DFT results

orthorhombic LaLuIr4B4N2 (space group No. 65); r2SCAN; conventional cell volume (Z = 2): 298.6 Å³
Cs3TmF6 (space group P-1); r2SCAN; unit cell volume: 232.7 Å³; number of formula units Z: 1; volume per atom: 23.27 Å³